C4H14MgN2O10P2 (space group P21) | r2SCAN+rVV10 | elastic modulus c11 40.3 GPa | elastic modulus c12 22.3 GPa | elastic modulus c13 21.7 GPa | elastic modulus c22 67.1 GPa | elastic modulus c23 26.6 GPa | elastic modulus c33 65.5 GPa
triclinic ZnGa2Te2Se2 (space group P1, no. 1) | r2SCAN+rVV10 | elastic modulus c45 -0.1 GPa | elastic modulus c46 0.7 GPa | elastic modulus c56 0.1 GPa